Calculated properties

r²SCAN run on Li5URh6 (Cmmm) finished: energy above hull (E_hull) = 14 meV per atom, cohesion energy = 4.17 eV atom⁻¹, total DOS at the Fermi energy = 0.47 per eV per atom, unrenormalised electronic heat capacity coefficient = 13.3 mJ/(mol K²), volumetric mass density = 9.24 g/cc, formation energy per atom including spin-orbit coupling = -0.355 eV atom⁻¹
r²SCAN run on Yb2O2Te (P-3m1) finished: energy above hull (E_hull) = 18 meV per atom, cohesion energy = 5.24 eV atom⁻¹, total DOS at the Fermi energy = 1.81 per eV per atom, unrenormalised electronic heat capacity coefficient = 21.35 mJ/(mol K²), volumetric mass density = 9.00 g/cc, formation energy per atom including spin-orbit coupling = -2.853 eV atom⁻¹
r²SCAN run on Y4Pt3Cu intermetallic (Pm) finished: energy above hull (E_hull) = 0.0 meV per atom, cohesion energy = 5.78 eV atom⁻¹, total DOS at the Fermi energy = 0.61 per eV per atom, unrenormalised electronic heat capacity coefficient = 11.44 mJ/(mol K²), volumetric mass density = 9.48 g/cc, formation energy per atom including spin-orbit coupling = -1.079 eV atom⁻¹
r2SCAN+rVV10 run on NbWSeS3 (Pm) finished: energy above hull (E_hull) = 27 meV per atom, cohesion energy = 5.51 eV atom⁻¹, total DOS at the Fermi energy = 0.38 per eV per atom, unrenormalised electronic heat capacity coefficient = 5.34 mJ/(mol K²), volumetric mass density = 6.44 g/cc, formation energy per atom including spin-orbit coupling = -0.986 eV atom⁻¹